DFT results

With r²SCAN, we obtain for the (V_Cd + P_Te) complex in cadmium(II) telluride (CdTe) (remark: the host may rearrange around P_Te–v_Cd(-1); P_Te–v_Cd can rearrange into a lower defect) a (-/2-) level relative to the valence band maximum of 0.54 eV.

With r2SCAN+rVV10, we obtain for CsLiPuTe3 in Cmcm a largest sphere-integrated spin magnetisation of 4.51 μB.

With r2SCAN+rVV10, we obtain for C10H14B2Cl4N2O4Pt in P-1 an EFG Vzz (N) of 1.64 ×10²¹ V/m², a N-site field-gradient asymmetry parameter of 0.26, a magnitude of CQ(N) of 0.811 MHz, a highest ν_NQR(N) of 0.660 MHz, an EFG Vzz (B) of 2.94 ×10²¹ V/m² and a B-site field-gradient asymmetry parameter of 0.29.

With r2SCAN+U, we obtain for CrMnO6Y2 in P2_1/c an average manganese spin moment with its induced spin polarisation included of 4 μB and an average chromium spin moment with its induced spin polarisation included of 3 μB.

Calculations on Au4GeSi3Sr2 in P-4m2 with r²SCAN yield a shortest Au–Si bond length of 2.47 Å, a shortest Au–Ge bond length of 2.61 Å and a shortest Sr–Au bond length of 3.36 Å.

With r2SCAN+U, we obtain for Mn2O14P4Sr in P-1 (300 K) a grain-interior phonon thermal conductivity parallel to a at 100 nm grain size of 2.6 W/m·K, a phonon thermal conductivity in the b direction inside one 100 nm grain of 2.3 W/m·K and a phonon thermal conductivity in the c direction inside one 100 nm grain of 1.8 W/m·K.

Calculations on Cl8Cs6Sn in R-3 with r2SCAN+rVV10 yield an EFG Vzz (Cs) of 3.48 ×10²¹ V/m², a Cs-site field-gradient asymmetry parameter of 0.48, a magnitude of CQ(Cs) of 0.289 MHz, a highest ν_NQR(Cs) of 0.060 MHz, an EFG Vzz (Sn) of 1.01 ×10²¹ V/m² and a Sn-site field-gradient asymmetry parameter of 0.00.

With GGA-PBEsol, we obtain for Hg3Pb4S6Se in R3m (at p = 1 GPa) a calculated energy gap of 0.32 eV.

With r2SCAN+rVV10, we obtain for FNSi in Pmn2_1 a calculated slope of the minimum direct gap vs. ln(V/V0) of -0.92 eV and a bulk modulus B of 47.8 GPa.

Calculations on GeTe4V in Cmc2_1 with r2SCAN+rVV10 yield a calculated energy band gap of an isolated layer of 0.60 eV and a calculated Eg (monolayer, with SOC) of 0.51 eV.

Calculations on AlB2N3 in P-4m2 (at p = 3 GPa) with r²SCAN yield a calculated minimum direct energy gap of 3.926 eV.

With r2SCAN+D3(BJ)-ATM, we obtain for Ge_As in SC16 gallium monoarsenide (1 of 16 replaced) (remark: doubtful: it includes the strain energy of another functional's geometry) a substitution energy of 1.07 eV.

Measurements on Rb3ZrF7 (phase not stated) find a refractive index of 1.424 (at 589 nm). Calculations on Rb3ZrF7 in Cm with r2SCAN shifted to the HSE06 gap yield a long-wavelength refractive index of 1.43, an electronic part of the relative permittivity (εel) of 2.05, an index of refraction at 589 nm of 1.44, a long-wavelength refractive-index anisotropy of 0.002, a birefringence at 589 nm of 0.002 and an Abbe value of 87.

Calculations on the (Mg_Si + Mg_Si) complex in α-quartz silicon(IV) oxide with r²SCAN (remark: Mg_Si–Mg_Si(-3) may not be converged; Mg_Si–Mg_Si(-4) may not be converged; Mg_Si–Mg_Si can rearrange into a lower defect) yield a (3-/4-) level relative to the valence band maximum of 4.25 eV.

With r2SCAN+U, we obtain for CrO6PbRe in P312 a hull distance of 44 meV per atom, a density of 7.43 g cm⁻³ and a formation energy per atom including spin-orbit coupling of -1.848 eV atom⁻¹.

With r²SCAN, we obtain for B2Os2Th in Fddd an optical reflectivity R at 450 nm of 45 %, an optical reflectivity R at 550 nm of 48 %, an optical reflectivity R at 633 nm of 53 % and an optical reflectivity R at 650 nm of 53 %.